Computed values

Formula  Space group  Functional  Result
hexagonal Cs2MnTeO6  P-6m2  r2SCAN+U  unit-cell volume 373.8 Å³; number of formula units Z 2; volume per atom 18.69 Å³
CuAu-ordered InAlAs2  -  r²SCAN  cell volume (4 atoms) 101.9 Å³
hexagonal Zr2Ta3NbN6  P-6m2  SevenNet-l3i5 (machine-learned potential)  volume of the conventional unit cell 134.4 Å³; number of atoms in the cell 12; volume per atom 11.20 Å³
monoclinic Mg2Co2O(OH)7  Pm  r²SCAN  cell volume 146.5 Å³; number of atoms in the cell 19